First-principles data

- Ba8MgIn2 intermetallic (space group No. 12): r2SCAN elastic constant (C11) 20.8 GPa, elastic constant (C12) 8.1 GPa, elastic constant (C13) 5.3 GPa, elastic constant (C22) 27.6 GPa, elastic constant (C23) 9.2 GPa, elastic constant (C33) 21.2 GPa
- Ag1 O4 Te1 (space group No. 14): PBEsol+U highest polar longitudinal frequency 676 cm-1
- F-43m GaP(110) on I4/mcm AgAuF4(110): r2SCAN+rVV10 with HSE06 band edges valence offset (film less substrate) 0.02 eV, conduction offset (film less substrate) -0.07 eV
- As1 Na2 Rb1 S4 (space group No. 121): r2SCAN+rVV10 bulk modulus 25 GPa